First-principles data

Compound, Symmetry, Case, Functional, Remark, Result
ZrNBr, Pmmn, at 300 K, r²SCAN+rVV10, -, median speed (heat carriers along the best direction) 2.7 km/s; median lifetime (heat carriers along the best direction) 6.2 ps
C15H12Br2O, Cc, -, r²SCAN+rVV10, -, bulk over shear modulus 2.85; longitudinal sound speed 3.02 km/s; transverse sound speed 1.47 km/s; mean sound speed 1.66 km/s; Debye temperature 221 K; minimum lattice thermal conductivity 0.67 W/(m K)
SnZnNa2Te4, I-4, -, r²SCAN, -, calculated band gap 1.59 eV
Ag2BeSiSe4, I-4, -, r²SCAN, -, largest Pockels coefficient 3.35 pm/V; largest n3r 60.0 pm/V; largest n3r over the permittivity along the field 6.39 pm/V
BiCdCaNa, F-43m, -, MS2, -, volume 27.9 Å³/atom
La2C3N6, C2/m, -, r²SCAN, -, vibrational free energy (50 K) 103 meV/atom; vibrational free energy (100 K) 101 meV/atom; vibrational free energy (200 K) 91 meV/atom; vibrational free energy (298 K) 75 meV/atom; vibrational free energy (600 K) -9 meV/atom; vibrational free energy (1000 K) -169 meV/atom
Ga5Sn, Cmmm, -, r²SCAN, -, unscreened plasma energy of free electrons 10.92 eV; least unscreened plasma energy over polarisations 10.74 eV; lowest plasmon 13.55 eV; plasmonic quality −ε1/ε2 at 633 nm 1.9; sunlight absorbed by an opaque piece 10 %; daylight through a 10 nm film 8 %
AlScLa2O6, P2_1/c, "substitutional Mg on the Al site, at the chemical potential limit most favorable to the defect", r²SCAN with HSE06 band edges, -, formation energy with Fermi level in mid gap -0.68 eV
hcp ruthenium, -, vacancy-assisted diffusion of substitutional Ga on Ru sites, r²SCAN, -, migration barrier (in all three dimensions) 2.14 eV; top of the highest hop in which the guest moves 0.75 eV; activation energy of diffusion 4.66 eV; vacancy formation energy 2.89 eV; solute-vacancy binding energy (positive if they attract) 0.37 eV
WLi4O5, I4, (110) surface, r²SCAN, -, surface ionization energy 5.87 eV
SnFe3Ta2, P6_3/mmc, -, r²SCAN, -, mean Bader charge (Ta) 0.74 e; mean Bader charge (Fe) -0.30 e; mean Bader charge (Sn) -0.58 e
Mn3Te, Pmmn, -, r²SCAN, -, largest atomic moment 3.83 μB; magnetisation 0.49 T; size of the spin polarisation at Fermi level 34 %; lead of parallel spins over the best other order -223 meV per magnetic atom
Sn4In15Mg, P4/mmm, -, r²SCAN, -, width of hyperbolic range 0.00 eV; mean interband ε2 from 800 to 2500 nm 76
Ti2Sr5N6, C2/c, "substitutional O on the N site, 8f site, fractional coordinates 0.06, 0.48, 0.38", r²SCAN with HSE06 band edges, further charges may be stable, emission width at 300 K (hole capture at charge 0) 0.45 eV
CsCl-type OsHf, -, n-type carriers, r²SCAN + SOC, "The undoped crystal's own electrons and holes change the coefficient by 10 μV/K or more up to 10²¹ per cm³ at 300 K, up to 10²¹ at 600 K and up to 10²¹ at 900 K, and the second set's often at heavier doping and lower temperature too. Those values, of which some even have their sign reversed, hang on the overlap, and on giving electrons and holes the same relaxation time. HSE06 gives these bands no gap", Seebeck coefficient at 900 K (doping 1e+18 per cm³) 14 μV/K; Seebeck coefficient at 900 K (doping 1e+19 per cm³) 14 μV/K; Seebeck coefficient at 900 K (doping 1e+20 per cm³) 14 μV/K; Seebeck coefficient at 900 K (doping 1e+21 per cm³) 10 μV/K
Sn2ZnCdSb4, I-4, -, r²SCAN + SOC, "The undoped crystal's own electrons and holes change the coefficient by 10 μV/K or more up to 10¹⁹ per cm³ at 300 K, up to 10¹⁹ at 600 K and up to 10²⁰ at 900 K, and the second set's often at heavier doping and lower temperature too. Those values, of which some even have their sign reversed, hang on the gap, and on giving electrons and holes the same relaxation time. r2SCAN usually makes a gap too narrow", undoped carriers of each sign (300 K) 6.6e+17 per cm³; undoped carriers of each sign (600 K) 5e+18 per cm³; undoped carriers of each sign (900 K) 1.5e+19 per cm³
Hg3ZnS4, P-43m, -, r²SCAN+rVV10, -, shear modulus 16.8 GPa; Young's modulus 46.6 GPa; Poisson ratio 0.38; density 6.92 g/cm³; hydrostatic bulk modulus 66.3 GPa; universal anisotropy index 1.1
In3AlP3Sb, Pm, "neutral Al-on-In antisite (next to 4 P), 32-atom cell", HISS, -, calculated widest gap near the Fermi level 0.832 eV; calculated gap between filled and empty levels 0.832 eV
ScZrCoZn, F-43m, -, r²SCAN, -, site moments (Sc) -0.26 μB; site moments (Zr) -0.27 μB; site moments (Co) 1.61 μB
Au3CuY4, Pmm2, -, r²SCAN, -, colour CIELAB (L*) 82; colour CIELAB (a*) -4; colour CIELAB (b*) 16; colour CIELAB (C*) 16
Cu2Mg2Ca3As4, P-3m1, "substitutional Bi on the Ca site (9-fold site), 1 of 9 replaced", HSE06, -, calculated gap between filled and empty levels 0.000 eV
Bi2SrO6, P-31m, substitutional Cr on the Bi site, HSE06, -, transition level above valence band (+1/0) 0.93 eV; transition level below conduction band (+1/0) 1.84 eV; transition level above valence band (0/-1) 2.15 eV; transition level below conduction band (0/-1) 0.62 eV
InScSr, P6_3/mmc, -, r²SCAN, -, magnetic moment 0.00 μB/atom
hexagonal InSc3, -, -, PBEsol, -, lowest optical phonon at the zone centre (negative if imaginary) 87.29 cm⁻¹
ferruccite (NaBF4), Cmcm, electrons, HSE06 + SOC, -, Seebeck coefficient at 300 K (doping 1e+18 per cm³) -434 μV/K; Seebeck coefficient at 300 K (doping 1e+19 per cm³) -241 μV/K; Seebeck coefficient at 300 K (doping 1e+20 per cm³) -84 μV/K
Ba2TlPCl2, P-6m2, "(11-20) surface, 4.4 Å film", LDA, -, surface electron affinity 2.76 eV
Cd2K2Te2Se, C2/m, -, r²SCAN+rVV10, -, hole mass (along b) 0.38 m_e; hole mass (at 26° from the normal to the ab plane) 3.0 m_e; hole mass (at 6° from [10−1]) 6.1 m_e
Cs2SrCdCl6, Fm-3m, +1.6% biaxial strain in the (110) plane, PBEsol+D3, -, volume 31.5 Å³/atom
CrYGeO5, Pbam, -, r²SCAN+U, -, electron mass (along b) 0.80 m_e; electron mass (along c) 1.6 m_e; electron mass (along a) 1.8 m_e
Cd3HgSe4, Pmn2_1, antisite Se on the Hg sublattice, r²SCAN+rVV10 with HSE06 band edges, -, transition level above valence band (+2/+1) 0.11 eV; transition level below conduction band (+2/+1) 1.02 eV; transition level above valence band (+1/0) 0.31 eV; transition level below conduction band (+1/0) 0.83 eV
IrMg, C2/m, -, r²SCAN, -, colour CIELAB (L*) 79; colour CIELAB (a*) 1; colour CIELAB (b*) -5; colour CIELAB (C*) 5
AuCu3Ba2Sb4, P-4m2, "(100) surface, terminated by BaCu2Sb2 over BaCuAuSb2", r²SCAN, -, work function 3.83 eV